Computed values

We ran r²SCAN+rVV10 on PtSBr2 [P-1] and found that its energy above hull (E_hull) is 89 meV/atom, its cohesive energy of the solid is 3.32 eV per atom, its mass density is 6.31 g/cm^3 and its spin-orbit-corrected formation energy per atom is -0.258 eV per atom.

When Nb2MoRu [P4/mmm, tetragonal] is calculated with PET-OMat-S (machine-learned potential), the shear modulus (VRH average) is 83.72 GPa, the Young's modulus (Voigt–Reuss–Hill average) is 222.9 GPa, the C11 is 363.7 GPa, the C12 is 162.4 GPa, the C13 is 133.8 GPa and the C33 is 389.9 GPa.

When Ag4TeSeS4 [Cm, monoclinic] is calculated with GGA-PBEsol, the volume per atom is 19.0 A^3/atom.

We ran r²SCAN+U on Mn3O2F4 [P42/mnm] and found that its vibrational Helmholtz free energy at 50 K is 57 meV/atom, its vibrational Helmholtz free energy at 100 K is 56 meV/atom, its vibrational Helmholtz free energy at 200 K is 46 meV/atom, its vibrational Helmholtz free energy at 298 K is 28 meV/atom, its vibrational Helmholtz free energy at 600 K is -65 meV/atom and its vibrational Helmholtz free energy at 1000 K is -246 meV/atom.